{"formula": "LiCl·H2O", "sg": "Cmcm, orthorhombic", "xc": "r2SCAN", "theoretical density [g/cm3]": 1.81, "decomposition energy (negative if stable) [meV/atom]": -20, "cohesive energy per atom [eV/atom]": 3.55, "experiment": "LiCl(H2O) (tetragonal, P42/nmc): density 1.78 g/cm³"}
{"formula": "lanthanum beryllium nitride LaBeN2", "sg": "C2/m, monoclinic", "xc": "r2SCAN", "theoretical density [g/cm3]": 5.57}
{"formula": "thorium aluminum hydride Th2AlH4", "sg": "I4/mcm, tetragonal", "xc": "r2SCAN+rVV10", "theoretical density [g/cm3]": 8.73, "decomposition energy (negative if stable) [meV/atom]": 39, "cohesive energy per atom [eV/atom]": 4.21, "total density of states (TDOS) at EF [per eV per atom]": 0.21}
{"formula": "CoIr2Zn", "sg": "P-6m2", "xc": "PBEsol", "theoretical density [g/cm3]": 16.08, "total density of states (TDOS) at EF [per eV per atom]": 0.58}